Computed values

We ran r2SCAN + spin-orbit coupling on hole carriers in monoclinic Mg7O24Si8 (C2/m) (remark: The holes are so heavy that they may hop rather than move in bands, which the calculation assumes) and found that its Seebeck coefficient α for a doping density of 1e+18/cm³ at 300 K is 723 uV/K, its Seebeck coefficient α for a doping density of 1e+19/cm³ at 300 K is 525 uV/K, its Seebeck coefficient α for a doping density of 1e+20/cm³ at 300 K is 324 uV/K and its Seebeck coefficient α for a doping density of 1e+21/cm³ at 300 K is 106 uV/K.